Computed values

Li2HfO3 (lithium metahafnate) (space group C2/c, #15) by DFT (r2SCAN) → net magnetic moment 0.00 μB per formula unit
ZrGeTe (space group P4/nmm, #129) by DFT (PBE) → net magnetic moment 0.00 μB per formula unit
Rb2Mn3SnF12 (space group R-3m) by PBE+U (remark: another spin order may be lower) → magnetic moment 5.00 μB per formula unit
anti-K2NiF4-type Ba4Bi2O by hybrid DFT (HSE06) → total magnetic moment 0.00 μB per formula unit